Q: What does r²SCAN give for PtRhCo₆ (space group P-6m2)?
A: The average atomic basin volume of cobalt from Bader analysis is 10.3 Å^3, the average atomic basin volume of rhodium from Bader analysis is 15.3 Å^3 and the average atomic basin volume of platinum from Bader analysis is 17.3 Å^3.

Q: What does GGA-PBEsol give for WAgPtNi (space group I-4m2) (on the lattice of WRhPtNi)?
A: The net magnetic moment μ is 0.00 μB/atom.

Task: estimate the r²SCAN result for GaCo₂YC (space group Cmcm).
Answer: mass per unit volume 7.00 g/cm^3, energy relative to competing phases 39 meV/atom, cohesive energy 5.14 eV atom⁻¹ and DOS at EF 0.53 per eV per atom

Q: What does r²SCAN give for Zn₃AuPdIrZr₃ (space group P-6)?
A: The shear elastic modulus is 52.1 GPa, the Young modulus is 140 GPa, the Poisson coefficient is 0.34, the mass per unit volume is 10.2 g/cm^3, the modulus of hydrostatic compression is 142 GPa and the universal anisotropy is 0.38.

Q: What does r²SCAN give for CuSbSe (space group Pnma)?
A: The per-atom electron population of the occupied Se(4p) states is 4.7 and the selenium 4p band centre (filled states only, Fermi level at zero) is -4.13 eV.

Q: What does r²SCAN give for Ir₅MoHf₆ (space group Cmmm)?
A: The calculated bandgap energy is 0.00 eV.

Task: estimate the r²SCAN result for Ga₃Pd₂Mg₂ (space group C2/m).
Answer: reflectance at 450 nm 60 %, reflectance at 550 nm 63 %, reflectance at 633 nm 64 % and reflectance at 650 nm 64 %

Task: estimate the r²SCAN result for AlPO4 (space group P-1).
Answer: B0 33 GPa
As measured, AlPO4 (berlinite, P3121) has a bulk modulus of 29.3 GPa (298 K, adiabatic, constant electric field).

Task: estimate the r²SCAN result for BiAuAs (space group P3m1).
Answer: atomic volume 23.6 Å³/atom

Q: What does GGA-PBEsol give for RuMoTi₂ (space group Fm-3m)?
A: The E_f is -0.39 eV atom⁻¹.

Q: What does PBEsol+DMFT give for SnVS₂Se₂ (space group P-3m1)?
A: The largest lasting magnetic moment of any d shell in the paramagnetic regime is 0.935 μ_B, the largest instantaneous d-shell magnetic moment is 1.989 μ_B and the quasi-particle mass in units of the bare band mass is 1.920.

Q: What does r²SCAN+rVV10 with HSE06 band edges give for a film of cubic Ca₃BiN(110) on rhombohedral Al₂O₃(01-12), lattice match 2?
A: The valence-band edge of Ca₃BiN above that of Al₂O₃ is 4.35 eV and the conduction-band edge of Ca₃BiN above that of Al₂O₃ is -3.13 eV.

Q: What does HSE06+D3(BJ) give for HfSSe (space group P-3m1)?
A: The lowest optical-branch frequency at the BZ center (negative for an imaginary mode) is 27.75 1/cm.

Q: What does HSE give for CeSr₂LiSe₄ (space group P2/m)?
A: The calculated minimum direct band gap is 2.24 eV.

Task: estimate the r²SCAN+rVV10 result for C₄H₁₄O₆P₂Sn (space group P2₁/c).
Answer: vibrational contribution to the free energy at 50 K 201 meV/atom, vibrational contribution to the free energy at 100 K 199 meV/atom, vibrational contribution to the free energy at 200 K 192 meV/atom, vibrational contribution to the free energy at 298 K 180 meV/atom, vibrational contribution to the free energy at 600 K 123 meV/atom and vibrational contribution to the free energy at 1000 K 9 meV/atom

Task: estimate the r²SCAN result for Au₂ScYGe₂ (space group P3m1).
Answer: E_f -0.87 eV atom⁻¹